With r2SCAN meta-GGA, we obtain for Fe$_{8}$Ge$_{2}$B$_{3}$ (space group Pmmn, orthorhombic) a magnetic polarization J of 1.52 T and a spin polarisation at the Fermi level of -39 %.
With r2SCAN+rVV10, we obtain for CoTi$_{4}$Te$_{4}$ (space group Ibam, orthorhombic) a magnetic polarization J of 0.048 T and a spin polarisation at the Fermi level of 79 %.